First-principles data

According to r2SCAN+U, monoclinic CoFeF6 (#10) has a frozen-geometry energy gain of ferromagnetic over antiparallel order of -211.9 meV per magnetic atom, a Δ(E_AFM − EFM) per +1% volumetric strain of 5.13 meV per magnetic atom, an excess volume ΔV/V of the FM configuration over the antiparallel configuration of 1.22 % and a moment magnitude with parallel spin alignment relative to that with antiparallel alignment of 1.02.